At the DFT-r2SCAN level, orthorhombic CrCoP2 (Pmc2_1, no. 26) shows an elastic stiffness constant C44 of 148 GPa, an elastic stiffness constant C55 of 137 GPa and an elastic stiffness constant C66 of 122 GPa.
According to DFT-r2SCAN, monoclinic Y3Ga4Al2 (C2/m, no. 12) has an elastic stiffness constant C11 of 145 GPa, an elastic stiffness constant C12 of 44.2 GPa, an elastic stiffness constant C13 of 33.0 GPa, an elastic stiffness constant C22 of 189 GPa, an elastic stiffness constant C23 of 44.9 GPa and an elastic stiffness constant C33 of 157 GPa.
According to DFT-r2SCAN, tetragonal YRu2As2 (I4/mmm, no. 139) has an elastic stiffness constant C11 of 256 GPa, an elastic stiffness constant C12 of 124 GPa, an elastic stiffness constant C13 of 92.8 GPa, an elastic stiffness constant C33 of 210 GPa, an elastic stiffness constant C44 of 56.5 GPa and an elastic stiffness constant C66 of 110 GPa.
According to DFT-r2SCAN, hexagonal La2RhPtP2 (P-6m2, no. 187) has an elastic stiffness constant C11 of 209 GPa, an elastic stiffness constant C12 of 131 GPa, an elastic stiffness constant C13 of 69.9 GPa, an elastic stiffness constant C33 of 169 GPa and an elastic stiffness constant C44 of 40.5 GPa.
According to DFT-r2SCAN, orthorhombic Ga5P3Te2S (Pmm2, no. 25) has an elastic stiffness constant C11 of 124 GPa, an elastic stiffness constant C12 of 15.8 GPa, an elastic stiffness constant C13 of 37.6 GPa, an elastic stiffness constant C22 of 143 GPa, an elastic stiffness constant C23 of 39.2 GPa and an elastic stiffness constant C33 of 89.3 GPa.
At the DFT-r2SCAN level, orthorhombic La5In2Ge (Pbam, no. 55) shows an elastic stiffness constant C44 of 27.9 GPa, an elastic stiffness constant C55 of 27.6 GPa and an elastic stiffness constant C66 of 14.9 GPa.
At the r2SCAN+rVV10 level, Sr(H2SO4)(HSO4)2 (P-1) shows an elastic stiffness constant C24 of -0.2 GPa, an elastic stiffness constant C25 of 0.7 GPa, an elastic stiffness constant C26 of 4.9 GPa, an elastic stiffness constant C34 of 1.0 GPa, an elastic stiffness constant C35 of 2.0 GPa and an elastic stiffness constant C36 of -4.7 GPa.
At the DFT-r2SCAN level, Sr3In2Ga2 (C2/m) shows an elastic stiffness constant C46 of 2.6 GPa.
According to r2SCAN+rVV10, monoclinic PdC4N2H6Br2 (P2_1/c, no. 14) has an elastic stiffness constant C11 of 15.2 GPa, an elastic stiffness constant C12 of 10.5 GPa, an elastic stiffness constant C13 of 12.2 GPa, an elastic stiffness constant C22 of 16.8 GPa, an elastic stiffness constant C23 of 6.4 GPa and an elastic stiffness constant C33 of 16.1 GPa.
At the r2SCAN+rVV10 level, monoclinic Ca2Sc3Sb4 (P2_1/c, no. 14) shows an elastic stiffness constant C46 of 3.0 GPa.
At the r2SCAN+U and HSE06 level, monoclinic NiCO4 (P2_1, no. 4) shows an elastic stiffness constant C46 of -1.3 GPa.
At the DFT-r2SCAN level, MgTaIr2 (I4/mmm) shows an elastic stiffness constant C11 of 361 GPa, an elastic stiffness constant C12 of 177 GPa, an elastic stiffness constant C13 of 176 GPa, an elastic stiffness constant C33 of 392 GPa, an elastic stiffness constant C44 of 132 GPa and an elastic stiffness constant C66 of 169 GPa.
At the r2SCAN+rVV10 level, triclinic C18H54B2P2Si4 (P-1, no. 2) shows an elastic stiffness constant C44 of 7.2 GPa, an elastic stiffness constant C55 of 5.1 GPa, an elastic stiffness constant C66 of 4.3 GPa, an elastic stiffness constant C14 of -0.9 GPa, an elastic stiffness constant C15 of 0.8 GPa and an elastic stiffness constant C16 of -2.4 GPa.
According to DFT-r2SCAN, monoclinic Sc6CO2N2 (C2/m, no. 12) has an elastic stiffness constant C11 of 328 GPa, an elastic stiffness constant C12 of 86.4 GPa, an elastic stiffness constant C13 of 72.2 GPa, an elastic stiffness constant C22 of 337 GPa, an elastic stiffness constant C23 of 78.4 GPa and an elastic stiffness constant C33 of 313 GPa.
According to DFT-r2SCAN, trigonal KAg3Mn(CN)6 (P312, no. 149) has an elastic stiffness constant C11 of 23.4 GPa, an elastic stiffness constant C12 of 15.4 GPa, an elastic stiffness constant C13 of 37.2 GPa, an elastic stiffness constant C33 of 122 GPa, an elastic stiffness constant C44 of 14.3 GPa and an elastic stiffness constant C15 of 4.4 GPa.
According to r2SCAN+U, trigonal Ni15Ti4O24 (P-3m1, no. 164) has an elastic stiffness constant C11 of 304 GPa, an elastic stiffness constant C12 of 141 GPa, an elastic stiffness constant C13 of 139 GPa, an elastic stiffness constant C33 of 299 GPa, an elastic stiffness constant C44 of 80.5 GPa and an elastic stiffness constant C14 of -3.9 GPa.